DFT results

r2SCAN+rVV10 with HSE06 band edges predicts that a KTbS2 (0001)/SrY2O4 (100) stack (remark: 4f levels left out) has a valence offset (film less substrate) of 1.25 eV and a conduction offset (film less substrate) of -0.91 eV.
r2SCAN+rVV10 with HSE06 band edges predicts that a BaCl2 (100)/Rb2ZnCl4 (001) stack has a valence offset (film less substrate) of 0.277 eV and a conduction offset (film less substrate) of 0.564 eV.
r2SCAN+rVV10 with HSE06 band edges gives P42/mnm SnO2(110) on Fm-3m Mg2Ge(110) a valence offset (film less substrate) of -3.53 eV and a conduction offset (film less substrate) of -1.10 eV.
r2SCAN+rVV10 with HSE06 band edges predicts that P4/nmm BiOF(001) on P-3m1 BaMg2P2(0001) has a valence offset (film less substrate) of -3.37 eV and a conduction offset (film less substrate) of -0.919 eV.
r2SCAN+rVV10 with HSE06 band edges predicts that a Hf2N2S (0001)/hexagonal MoTe2 (0001) stack has a valence offset (film less substrate) of -0.0849 eV and a conduction offset (film less substrate) of 0.456 eV.
r2SCAN+rVV10 with HSE06 band edges gives a SrTa2O6 (100)/trigonal Si3N4 (10-10) stack a valence offset (film less substrate) of -2.11 eV and a conduction offset (film less substrate) of -3.45 eV.
r2SCAN+rVV10 with HSE06 band edges predicts that a K3OI (110)/Mg3Nb6O11 (11-20) stack has a valence offset (film less substrate) of -2.32 eV and a conduction offset (film less substrate) of -1.15 eV.
r2SCAN+rVV10 with HSE06 band edges gives a CaO (100)/tetragonal BaTiO3 (110) stack a valence offset (film less substrate) of 1.25 eV and a conduction offset (film less substrate) of 3.28 eV.
r2SCAN+rVV10 with dielectric-dependent hybrid r2SCAN band edges gives an AlInP2 (001) [zincblende (100)]/GaAs (100) stack, fit 2 (remark: not checked against measurements) a valence offset (film less substrate) of -0.71 eV and a conduction offset (film less substrate) of 0.31 eV. Experimentally, the interface of GaAs with In0.5Al0.5P has a valence band offset of 0.62 eV (GaAs's edge is the higher) and a conduction band offset of 0.31 eV (In0.5Al0.5P's edge is the higher).
r2SCAN+rVV10 with HSE06 band edges gives Pnma SnS(100) on F-43m ZnTe(110) a valence offset (film less substrate) of 0.55 eV.
r2SCAN+rVV10 with dielectric-dependent hybrid r2SCAN band edges gives an AlInAs2 (100) [zincblende (110)]/ZnTe (110) stack (remark: not checked against measurements) a valence offset (film less substrate) of -0.03 eV and a conduction offset (film less substrate) of -0.74 eV.
r2SCAN+rVV10 with HSE06 band edges predicts that a Pb3O4 (100)/Sc2O3 (100) stack has a valence offset (film less substrate) of 0.76 eV and a conduction offset (film less substrate) of -3.18 eV.
r2SCAN+rVV10 with HSE06 band edges predicts that Fm-3m CaO(100) on P-3m1 Sm2O2S(0001) (remark: 4f levels left out) has a valence offset (film less substrate) of -0.21 eV and a conduction offset (film less substrate) of 1.17 eV.
r2SCAN+rVV10 with HSE06 band edges gives a hexagonal CdS (11-20)/AlInP2 (100) [zincblende (110)] stack a valence offset (film less substrate) of -0.99 eV and a conduction offset (film less substrate) of -0.98 eV.
r2SCAN+rVV10 with HSE06 band edges gives I-42d AgAlS2(103) on Pnma GeS(001) a valence offset (film less substrate) of -1.55 eV and a conduction offset (film less substrate) of -0.05 eV.
r2SCAN+rVV10 with HSE06 band edges gives Pnma YF3(101) on P41212 TeO2(110) a valence offset (film less substrate) of -3.83 eV and a conduction offset (film less substrate) of 2.35 eV.